Simulation summary

Calculations on InSI (space group R3m, No. 160) with HSE06 with spin-orbit coupling where it matters, at 300 K yield a HSE06 electron DOS mass of 0.90 m₀.
Calculations on K2BaNpF8 (space group I-4m2, No. 119) with r2SCAN+U yield a magnetic moment on the neptunium atom of 2.66 μB.
With DFT-r2SCAN, we obtain for protoenstatite (MgSiO3) a bulk modulus B of 116 GPa. Experiment gives it a bulk modulus of 112 GPa (protoenstatite).
Calculations on BaCdSbF (space group P4/nmm, No. 129) with r2SCAN with spin–orbit coupling (remark: The undoped crystal's own electrons and holes change the coefficient by 10 μV/K or more up to 10¹⁹ per cm³ at 600 K and up to 10¹⁹ at 900 K, and the second set's often at heavier doping and lower temperature too. Those values, of which some even have their sign reversed, hang on the gap, and on giving electrons and holes the same relaxation time. r2SCAN usually makes a gap too narrow. HSE06 gives these bands a gap of 0.65 eV) yield a σ/τ at zero doping and T = 300 K of 0.0016 ×10¹⁸ per Ω m s, a σ/τ at zero doping and T = 600 K of 0.15 ×10¹⁸ per Ω m s and a σ/τ at zero doping and T = 900 K of 0.84 ×10¹⁸ per Ω m s.
Calculations on the (110) surface of AgMg2GaSe4 (space group I-42m, No. 121) (Se-terminated, with 2 Mg beneath, from the bulk band edges) with DFT-HSE06 yield a surface ionization energy of 6.47 eV.
With DFT-r2SCAN, we obtain for Ba2YTaO6 (space group Fm-3m) a Vzz at the Ba nucleus of 0.00 ×10²¹ V/m², a Vzz at the Y nucleus of 0.00 ×10²¹ V/m², a Vzz at the Ta nucleus of 0.00 ×10²¹ V/m², a Vzz at the O nucleus of -0.89 ×10²¹ V/m², an asymmetry parameter of the electric field gradient at O of 0.00 and an O NQCC (absolute value) of 0.550 MHz.
Calculations on Ga2SiSe (space group I-42d, No. 122) with Boltzmann equation in r2SCAN yield an off-diagonal fraction κOD/κL at 300 K (BTE, r2SCAN) of 1.18 %, a ratio of κL in the most conductive direction to that in the least conductive at 300 K (Boltzmann transport, r²SCAN) of 1.10, a smallest principal value of the lattice thermal conductivity tensor at 300 K from the Boltzmann transport equation with r²SCAN of 10.74 W m⁻¹ K⁻¹, a mean relative spectral width of the phonon modes at 300 K from Boltzmann transport theory at the r²SCAN level of 0.83 % and an average lattice thermal conductivity at 300 K from the Boltzmann transport equation with r2SCAN of 11.47 W m⁻¹ K⁻¹.
With DFT-r2SCAN, we obtain for Ba9In4H (space group I4/m, No. 87) a bulk modulus (K) of 18.4 GPa.
With r2SCAN with HSE06 band edges, we obtain for chlorine at the oxygen position (Cl_O) in TlCd(NO2)3 (space group R3, No. 146) (9b position, fractional coordinates 0.0, 0.77, 0.29) a zero-phonon energy for hole capture at a centre of charge -1 of 2.14 eV, a dFC (hole capture, initial charge state -1) of 1.28 eV and a classical hole capture barrier (q = -1) of 0.14 eV.
Calculations on Ca2Ga2Se2S3 (space group P-3m1, No. 164) with DFT-r2SCAN yield a theoretical density of 3.62 g/cc and a cohesive energy of 4.01 eV/atom.
Calculations on electrons in KInP2S7 (space group C2) with HSE06 with spin–orbit coupling yield a Seebeck coefficient at 900 K and a carrier concentration of 1e+18 cm⁻³ of -724 μV K⁻¹, a Seebeck coefficient at 900 K and a carrier concentration of 1e+19 cm⁻³ of -525 μV K⁻¹, a Seebeck coefficient at 900 K and a carrier concentration of 1e+20 cm⁻³ of -326 μV K⁻¹ and a Seebeck coefficient at 900 K and a carrier concentration of 1e+21 cm⁻³ of -125 μV K⁻¹.
Calculations on LaPd9In2 (space group P4/mmm, No. 123) with DFT-r2SCAN yield an In NQCC (absolute value) of 20.5 MHz and a highest In NQR frequency of 3.42 MHz.
With MS0, we obtain for C23H11F5O2S2 (space group P-1, No. 2) (external pressure of 2 GPa) a calculated bandgap of 1.57 eV.
Calculations on Ca2AlO3F (space group P4/nmm) with DFT-r2SCAN yield a ΔHf of -3.48 eV/atom.
With r2SCAN with spin–orbit coupling, we obtain for HfZrTiNi2Pd2As4 (space group Pm, No. 6) (remark: The undoped crystal's own electrons and holes change the coefficient by 10 μV/K or more up to 10²⁰ per cm³ at 300 K, up to 10²¹ at 600 K and up to 10²¹ at 900 K, and the second set's often at heavier doping and lower temperature too. Those values, of which some even have their sign reversed, hang on the overlap, and on giving electrons and holes the same relaxation time. r2SCAN can close a real gap. HSE06 gives these bands no gap) an undoped electrical conductivity over relaxation time along the best-conducting direction at 300 K of 20 ×10¹⁸ per Ω m s, an undoped electrical conductivity over relaxation time along the best-conducting direction at 600 K of 26 ×10¹⁸ per Ω m s, an undoped electrical conductivity over relaxation time along the best-conducting direction at 900 K of 33 ×10¹⁸ per Ω m s, an intrinsic conductivity per relaxation time σ/τ at 300 K along the second most conductive axis of 11 ×10¹⁸ per Ω m s, an intrinsic conductivity per relaxation time σ/τ at 600 K along the second most conductive axis of 16 ×10¹⁸ per Ω m s and an intrinsic conductivity per relaxation time σ/τ at 900 K along the second most conductive axis of 20 ×10¹⁸ per Ω m s.
Calculations on electrons in CuIn2PS2 (space group I-4m2) with HSE06 with spin–orbit coupling yield a Seebeck coefficient at 300 K and a carrier concentration of 1e+18 cm⁻³ of -231 μV K⁻¹, a Seebeck coefficient at 300 K and a carrier concentration of 1e+19 cm⁻³ of -82 μV K⁻¹ and a Seebeck coefficient at 300 K and a carrier concentration of 1e+20 cm⁻³ of -24 μV K⁻¹.
Calculations on Mg3Ag5 (space group Cmmm, No. 65) with DFT-r2SCAN yield a stiffness matrix element C11 of 74.6 GPa, a stiffness matrix element C12 of 81.9 GPa, a stiffness matrix element C13 of 76.6 GPa, a stiffness matrix element C22 of 105 GPa, a stiffness matrix element C23 of 48.4 GPa and a stiffness matrix element C33 of 108 GPa.
With r2SCAN+U, we obtain for inverse spinel Co2TiO4 (space group Imma, No. 74) (remark: has imaginary modes) a most negative vibrational frequency of the lattice of -116 cm^-1, a high-frequency edge of the phonon DOS of 693 cm^-1 and a zone-center wavenumber νLO of the highest longitudinal mode of 693 cm^-1.
Calculations on a neutral Hf vacancy in CeHf7O16 (space group P1) (site 1a at 0.54 0.52 0.45, Hf-rich) with DFT-r2SCAN yield a variation of the total magnetic moment of 0.0 μB.
Calculations on LaY5Al6 (space group Immm, No. 71) with DFT-r2SCAN yield an optical reflectivity R at 450 nm of 62 %, an optical reflectivity R at 550 nm of 62 %, an optical reflectivity R at 633 nm of 62 % and an optical reflectivity R at 650 nm of 63 %.
With HISS, we obtain for ordered Mg0.5Zn0.5Pt3 (space group Fm-3m, No. 225) a calculated bandgap of 0.00 eV.
Calculations on Ca2PdGa3 (space group Cm) with DFT-r2SCAN yield a CIE 1976 lightness of 80, a CIE a* of -1, a CIELAB b* of 0.00 and a metric chroma C*ab of 1.
With LAK, we obtain for MgScPt4Ga2 (space group Amm2) (on the lattice of MgScPt4Si2) a density of states N(E) averaged over approximately EF ± 0.2 eV of 0.300 states/eV per atom.
Calculations on YInGe2O7 (space group C2, No. 5) ((001) plane strained biaxially by -2%) with DFT-r2SCAN yield a frequency of the lowest Γ-point optical mode (negative values denote imaginary frequencies) of 67.47 cm^-1, an orientationally averaged electronic relative permittivity εr,∞ of 3.432 and a direction-averaged n(0) of 1.853.